First-principles data

[GGA-PBEsol] trigonal Al₆PAs₄Sb (P3m1): lowest optical phonon frequency at Γ (imaginary shown as negative) = 37.86 cm-1, isotropic average of the lattice thermal conductivity tensor at 300 K = 26.73 W/(m·K), in-plane (⊥ c) lattice thermal conductivity at 300 K = 32.46 W/(m·K), average κL at 300 K (isotopically pure) = 26.88 W/(m·K)
[r²SCAN] CuZn5 (Cm): shear modulus of elasticity = 59.5 GPa, elastic modulus (E) = 151 GPa, ν = 0.27, volumetric mass density = 8.04 g/cm^3, bulk modulus −V(∂P/∂V) = 107 GPa, universal anisotropy = 0.13
[r²SCAN] Ba2Pd5Cu5 (Pmmm): V/N = 17.9 Å³ per atom
[r²SCAN] tetragonal YCuOSe (P4/nmm), hole trapped by its own lattice distortion (remark: no self-trapped carrier was found): self-trapping energy = 0.00 eV
[GGA-PBEsol] tetragonal ZrSe₂ (I4̄2d) (remark: doubtful): hole effective mass (harmonic mean over directions) = 3.688 m0
[r²SCAN+rVV10] triclinic C₈H₇N₃O₃S (P1̄): conduction-band effective mass along a = 2.1 m0
[r²SCAN+rVV10] monoclinic Bi₃IrS₆ (P2₁/m): DOS effective mass m*_DOS (holes) = 2.4 m0, valence band effective density of states Nv at 300 K = 9.3e+19 per cm³, energy separation between the two highest valence bands = 0.18 eV
[r²SCAN] YWO4Br (P-1): convex hull distance ΔE_hull = 0.0 meV per atom, energy of cohesion = 6.29 eV atom⁻¹, volumetric mass density = 5.51 g/cm^3, formation energy per atom including spin-orbit coupling = -2.737 eV atom⁻¹
[r²SCAN] K3Cu8Te2S4 (C2/m): mean atoms-in-molecules (AIM) charge on K = 0.81 e, mean atoms-in-molecules (AIM) charge on Cu = 0.34 e, mean atoms-in-molecules (AIM) charge on Te = -0.57 e, mean atoms-in-molecules (AIM) charge on S = -1.00 e
[r²SCAN] tetragonal Ti₄Nb₂In₂C (I4/mmm): EFG Vzz (C) = -0.79 ×10²¹ V/m², ηQ(C) = 0.00
[r²SCAN] orthorhombic SrCu₅Ga₇ (Imm2): Fermi-level DOS projected onto Sr 4d orbitals (per eV per Sr atom) = 0.35, Fermi-level DOS projected onto Cu 3d orbitals (per eV per Cu atom) = 0.091, Fermi-level DOS projected onto Ga 4s orbitals (per eV per Ga atom) = 0.088, Fermi-level DOS projected onto Ga 4p orbitals (per eV per Ga atom) = 0.25
[r²SCAN] hexagonal LaCo₄Ga₆ (P6̄m2): density of electronic states at εF = 0.61 per eV per atom